Computed values

TaNbSe (space group P4mm) (on the lattice of TaNbS) was studied in MS2, where its electronic DOS in a window of about ±0.2 eV centered on the Fermi energy equals 0.479 states/eV per atom.
Within r2SCAN, HgCu2Bi (space group Pmmn) is found to have an electronic DOS in a window of about ±0.2 eV centered on the Fermi energy of 0.332 states/eV per atom.